Calculated properties

At the PBEsol+DMFT at 600 K with a fixed double counting level, 1T-CrSe₂ (double counting: fixed, kelvin: 600) shows a magnetic ions' share of the states at the poorer edge of the gap by DMFT, taken as 0 if there is no gap or a wide band sets it of 0.00 %.
At the PBEsol+DMFT at 600 K with a fixed double counting level, NiS2 [Pnnm] (double counting: fixed, kelvin: 600) shows a magnetic ions' share of the states at the poorer edge of the gap by DMFT, taken as 0 if there is no gap or a wide band sets it of 0.00 %.
According to r2SCAN+DMFT at 600 K with a fixed double counting, HfMn₃ [P3m1] has a magnetic ions' share of the states at the poorer edge of the gap by DMFT, taken as 0 if there is no gap or a wide band sets it of 0.00 %.
At the r2SCAN+DMFT at 600 K with a fixed double counting level, ZrCoRh₂ [P4/mmm] (double counting: fixed, bands: r2scan, kelvin: 600) shows a magnetic ions' share of the states at the poorer edge of the gap by DMFT, taken as 0 if there is no gap or a wide band sets it of 0.00 %.